Y2Mo2O7 [Fd-3m] by r2SCANh -> total magnetic moment per atom 0.4 Bohr magnetons per atom
baddeleyite-type HfO₂, Al–Sr defect pair (Al_Hf–Sr_Hf) by hybrid DFT (HSE06) (remark: the host may rearrange around Al_Hf–Sr_Hf(0); the host may rearrange around Sr_Hf(0)) -> complex binding energy (> 0 is attractive) for neutral pair from neutral constituents 1.59 eV
MoO3 [Pna21], interstitial H, in the growth that favours it most by r2SCAN with HSE06 band edges (remark: further charges may be stable) -> formation energy E_f of the defect with charge +1 for a Fermi level at the top of the valence band -2.17 eV
LiNdTiO4 [P4/nmm], at 600 K by DFT (r2SCAN) -> median mean free path of heat carriers 3.5 nm, median group speed of heat-conducting phonon modes 3.2 km/s, median τ of heat-carrying phonons 1.4 ps